DFT results

Q: What does r2SCAN meta-GGA give for Nb₃TaSe₆ (P6₃22)?
A: The formation energy per atom is -1.0 eV atom⁻¹.

Task: estimate the r2SCAN meta-GGA result for RhV₆Ge (Pm3̄).
Answer: bare Drude plasma energy 2.90 eV, lowest plasmon energy 18.33 eV, −ε′/ε″ (633 nm) 0.31, fraction of incident sunlight absorbed by an opaque specimen 33 %, luminous transmittance of a 10 nm thick film 13 % and average interband ε₂ between 800 and 2500 nm 63

Task: estimate the r2SCAN+rVV10 result for Cs₂Ge₂Se₅ (C2/c).
Answer: ⟨q_Bader⟩(Cs) 0.81 e, ⟨q_Bader⟩(Ge) 1.04 e and ⟨q_Bader⟩(Se) -0.74 e

Q: What does r2SCAN meta-GGA give for HoB2 (P6/mmm)?
A: The wavelength of the reflectance dip is 410 nm and the minimum reflectance of the dip is 27 %.

Task: estimate the r2SCAN+rVV10 result for diyttrium tritelluride (Y₂Te₃) (C2/m).
Answer: ∂Eg/∂p -112 meV/GPa, calculated slope of Eg versus the natural logarithm of volume 4.11 eV and B 36.7 GPa

Task: estimate the HSE06+SOC result for CB electrons in paraelectric strontium bismuth tantalum oxide (I4/mmm).
Answer: S (300 K, doping 1e+18 cm⁻³) -530 μV/K, S (300 K, doping 1e+19 cm⁻³) -335 μV/K, S (300 K, doping 1e+20 cm⁻³) -158 μV/K and S (300 K, doping 1e+21 cm⁻³) -26 μV/K

Q: What does PET-OMat-S (machine-learned potential) give for TiWHf₂O₈ (C222)?
A: The modulus of rigidity (Hill average) is 44.19 GPa, the E_Hill is 122.7 GPa, the VRH Poisson's ratio is 0.388, the longitudinal sound velocity vl (polycrystalline) is 5.726 km/s, the vt (polycrystal) is 2.450 km/s and the elastic-constant Debye temperature TD is 346.4 K.

Task: estimate the r2SCAN meta-GGA result for the 151Eu Mössbauer parameters of EuBaH₂Br₂ (P4mm).
Answer: Eu isomer shift relative to EuF₃ -13.9 mm/s, nuclear quadrupole coupling constant of europium 5.85 mm/s, principal component of the electric field gradient at the europium site 4.65 ×10²¹ V/m² and EFG asymmetry parameter η at the Eu site 0.00

Task: estimate the r2SCAN+rVV10 result for NpY₃Rb₄S₈ (R3̄m).
Answer: CBM effective mass 0.58 m0

Task: estimate the r2SCAN+rVV10 shifted to the HSE06 gap result for K2Tl2SnBr6 (C2/m).
Answer: refractive index in the long-wavelength limit 2.01, clamped-ion dielectric permittivity ε(∞) 4.05, refractive index at 589 nm 2.12, birefringence Δn at long wavelengths 0.080, double refraction for 589 nm light 0.127 and reciprocal dispersive power 11

Q: What does TASK give for Zn₂CdMgTe₄ (P3m1)?
A: The CBM effective mass is 0.18 m0.

Q: What does r2SCAN+rVV10 give for amorphous Zr82Sc18 oxide (remark: a learned potential made the glass; this method failed its lab check; its conductivities tend to be low)?
A: The Allen-Feldman thermal conductivity at 300 K is 1.10 W/(m·K) and the thermal diffusivity a (T = 300 K) is 0.429 mm²/s.